At the r2SCAN+rVV10 level, C12H8CdN8 (C2/c, no. 15) shows an electrons per atom (filled shells, H 1s) of 0.7 and a band centre from the valence band top (filled shells, H 1s) of -6.17 eV.
At the DFT-r2SCAN level, As4Ni2Pd2Ti2Zr (Pm, no. 6) shows a resistivity times mean free path along worst axis of 140 ×10⁻¹⁶ Ω m².